Computed values

With GGA-PBEsol, we obtain for InGaAlP3 [Imm2] a unit cell volume of 262.5 Å³ and a number of formula units Z of 2. With PET-OMat-S (machine-learned potential), we obtain for orthorhombic CuY [Cmcm] a unit-cell volume of 171.9 Å³ and a number of formula units Z of 4. Calculations on orthorhombic Ba2Br5 [Ibam] with r²SCAN+SOC yield a volume of the unit cell (Z = 4) of 928.6 Å³ and a volume per atom of 33.16 Å³. Calculations on orthorhombic Al2CuAg3 [Amm2] with SevenNet-l3i5 (machine-learned potential) yield a unit cell volume (12 atoms) of 192.4 Å³. Calculations on tetragonal Zn8Pt4Mg [I4/mmm] with r2SCAN meta-GGA yield a unit cell volume (Z = 2) of 407.7 Å³. Calculations on rhombohedral Ge2LaNbO6 [R3] with r²SCAN+rVV10 yield a conventional cell volume (hexagonal axes) of 421.5 Å³ and a number of formula units Z of 3. With DFT-LDA, we obtain for Sn3SiGe4 [P-43m] a conventional cell volume (8 atoms) of 209.6 Å³. With B3LYP, we obtain for cubic W [Im-3m] a conventional cell volume (2 atoms) of 32.66 Å³.